DFT results

CaRh$_{2}$Bi$_{2}$ [P2$_{1}$/m]
functional: r²SCAN
plasma energy: 3.49 eV
Fermi velocity v$_{F}$ (rms): 4.26 ×10⁵ m/s
electrical resistivity times electron MFP: 18.5 ×10⁻¹⁶ Ω m²
minimum plasma frequency: 2.22 eV
largest principal plasma frequency: 4.26 eV
electrical resistivity times electron mean free path (ρ·λ) for transport along the best axis: 13.0 ×10⁻¹⁶ Ω m²

Mg$_{3}$Ag$_{5}$ [P4/mmm]
functional: r²SCAN
plasma energy: 7.50 eV
Fermi velocity v$_{F}$ (rms): 11.8 ×10⁵ m/s
electrical resistivity times electron MFP: 10.6 ×10⁻¹⁶ Ω m²
minimum plasma frequency: 6.96 eV
largest principal plasma frequency: 7.76 eV
electrical resistivity times electron mean free path (ρ·λ) for transport along the best axis: 9.96 ×10⁻¹⁶ Ω m²

Nb2Cr3Si3 [Amm2]
functional: r²SCAN
plasma energy: 2.04 eV
Fermi velocity v$_{F}$ (rms): 1.79 ×10⁵ m/s
minimum plasma frequency: 1.55 eV
largest principal plasma frequency: 2.77 eV

Th$_{3}$Si$_{2}$ [P4/mbm]
functional: r²SCAN
plasma energy: 3.26 eV
Fermi velocity v$_{F}$ (rms): 3.61 ×10⁵ m/s
electrical resistivity times electron MFP: 18.2 ×10⁻¹⁶ Ω m²
minimum plasma frequency: 2.68 eV
largest principal plasma frequency: 3.52 eV
electrical resistivity times electron mean free path (ρ·λ) for transport along the best axis: 15.6 ×10⁻¹⁶ Ω m²